Simulation summary

compound & space group & system & functional & remark & surface energy per unit area [J/m²] \\
\hline
RuBe3 & P21/c & (101) surface & r²SCAN & - & 2.52 \\
Ta2WOs intermetallic & Fm-3m, No. 225 & (110) face & r²SCAN & - & 3.28 \\
Mg2TiAu3 intermetallic & P4/mmm, No. 123 & (110) face, 6.7 Å film & r²SCAN & - & 1.09 \\
Ag2HgSiS4(110) & I-42m, No. 121 & outermost layer a half layer of Ag, subsurface S & r²SCAN & - & 0.38 \\
Hf4OsIrPd2Sn2AsTe(11-20) & R3m, No. 160 & - & r²SCAN & - & 1.71 \\
alpha-TeO2 & P41212 & (201) surface & r²SCAN & - & 0.47 \\
HfTi2N4 (hafnium titanium nitride) & Cmcm, No. 63 & (001) face & r²SCAN & - & 1.64 \\
SrZr(BO3)2 & R-3 & (10-17) surface & r2SCAN+rVV10 & perhaps lowered by a distortion & 0.93 \\